Computed values

Crystal	Space group	Functional	Remark	Result
FeRh4Si2	Pnma	r²SCAN	-	unit cell volume 366.5 Å³; number of formula units Z 4
thiogallate-type Hg2SnSe4	-	HSE	-	unit cell volume 409.4 Å³; number of formula units Z 2; volume per atom 29.24 Å³
Rb4I3BrF4	Amm2	GGA-PBEsol	-	unit cell volume 691.3 Å³; number of formula units Z 2
α-GeS	-	LDA	doubtful: it relaxed to a cell whose proportions differ from the given one's by over 8%	unit cell volume (Z = 4) 151.7 Å³
rock-salt SrS	-	GGA-PBEsol	-	unit cell volume (Z = 4) 212.6 Å³
In7P2As3Sb2	R3m	PET-MAD-S 1.6+D3(BJ) (machine-learned potential)	-	unit cell volume (hexagonal axes) 1214 Å³; number of atoms in the cell 42; volume per atom 28.91 Å³
TiPdGe	P-62m	PET-OMat-S (machine-learned potential)	-	unit cell volume (Z = 3) 142.7 Å³; volume per atom 15.86 Å³
w-BAs	-	PET-MAD-S 1.6 (machine-learned potential)	-	unit cell volume 54.88 Å³; number of formula units Z 2; volume per atom 13.72 Å³
RaSrSe2	R-3m	r²SCAN+SOC	-	unit cell volume (hexagonal axes, 12 atoms) 423.0 Å³
ScGaN2	R-3m	GGA-PBEsol	-	unit cell volume (hexagonal axes, 12 atoms) 123.6 Å³
NbCo2Ga	Fm-3m	GGA-PBEsol	-	unit cell volume (16 atoms) 203.6 Å³; volume per atom 12.73 Å³
CdMg5Se6	P3m1	HSE	-	unit cell volume 320.6 Å³; number of formula units Z 1
In2GaN3	P3m1	r²SCAN+SOC	-	unit cell volume 85.04 Å³; number of formula units Z 1; volume per atom 14.17 Å³
YbSiBr6	R-3	r²SCAN+rVV10	-	unit cell volume (hexagonal axes, 24 atoms) 665.8 Å³
DyTaO4	P2/c	GGA-PBEsol	not the ground state	unit cell volume 145.9 Å³; number of atoms in the cell 12
CdHg3SeTe3	P4/mmm	PW91	-	unit cell volume 220.9 Å³; number of atoms in the cell 8
full-Heusler Co2FeAl	-	r²SCAN	-	unit cell volume (Z = 4) 181.1 Å³; volume per atom 11.32 Å³
Zn5S3Se2	R3m	Stillinger-Weber (force field)	-	unit cell volume (hexagonal axes, 30 atoms) 630.5 Å³; volume per atom 21.02 Å³
In3GaTe4	I-42m	AM05	-	unit cell volume (16 atoms) 495.7 Å³
Ti2NbPt	Fm-3m	PET-OMat-S (machine-learned potential)	-	unit cell volume (Z = 4) 257.8 Å³
CaZr4Zn5	P4/mmm	PET-OMAD-S (machine-learned potential)	-	unit cell volume (Z = 1) 187.2 Å³
WO3	Pcc2	HSEsol	-	unit cell volume 726.2 Å³; number of formula units Z 12
Ba2GdInTe5	Cmc21	r²SCANh	-	unit cell volume 1345 Å³; number of formula units Z 4
YPb2BiO6	Fm-3m	GGA-PBE	-	unit cell volume 633.2 Å³; number of atoms in the cell 40
Ba2AgO4	I4/mmm	r²SCAN	-	unit cell volume 226.0 Å³; number of formula units Z 2; volume per atom 16.14 Å³
MgZn2O3	P63mc	BLYP	-	unit cell volume 152.4 Å³; number of formula units Z 2; volume per atom 12.70 Å³
InPO3	P-421c	r²SCAN+rVV10	-	unit cell volume (40 atoms) 625.6 Å³
YRhAuCu	Pmmm	vdW-DF3-opt2	-	unit cell volume 67.13 Å³; number of formula units Z 1
Mg2Pd2GeTe	P-4m2	r²SCAN+rVV10	-	unit cell volume (6 atoms) 117.8 Å³
Zn3STe2	P63mc	Stillinger-Weber (force field)	-	unit cell volume 305.9 Å³; number of atoms in the cell 12
TaW2	P-3m1	PET-MAD-S 1.6 (machine-learned potential)	-	unit cell volume (Z = 1) 49.62 Å³
Sc8AsP5S2	Immm	SevenNet-l3i5 (machine-learned potential)	-	unit cell volume 601.6 Å³; number of atoms in the cell 32; volume per atom 18.80 Å³